Simulation summary

PBEsol, at the ground state's structure run on tetragonal lanthanum niobate (LaNbO4) [I41/a, no. 88] finished: Ce(III) 5d level depth below EC (est.) = 0.13 eV
r2SCAN run on CaIr2Ga2 [I4/mmm] finished: abs. cross section per particle volume (small sphere in water, 400–700 nm) = 15 μm²/μm³, abs. cross section per particle volume (small sphere in water, 700–1350 nm) = 5.4 μm²/μm³